{"formula": "LaRa2SbO6", "sg": "R-3", "case": "using the Ra2LaBiO6 cell parameters", "xc": "PBEsol", "static dielectric constant": 38.0}
{"formula": "GaP", "case": "P-vacancy-assisted migration of P-site As, q = +1", "xc": "HSE06", "migration barrier in all three dimensions [eV]": 2.88, "highest saddle-point energy for solute jumps [eV]": 2.52}
{"formula": "two-layer pseudowollastonite (CaSiO3)", "case": "substitutional La impurity at the Ca site (La_Ca), 8f site at (0.09, 0.24, 0.5), most favorable growth conditions for the defect", "xc": "r²SCAN with HSE06 band edges", "remark": "further charges may be stable", "formation energy E_f of the defect with charge +1 for a Fermi level at the top of the valence band [eV]": -4.09, "formation energy E_f of the defect with charge -1 for a Fermi level at the top of the valence band [eV]": 7.82}
{"formula": "C13H13AgN6O4", "sg": "P-1", "xc": "r²SCAN+rVV10", "E_above_hull [meV atom⁻¹]": 372, "E_coh [eV per atom]": 4.78, "mass density [g/cm3]": 2.02}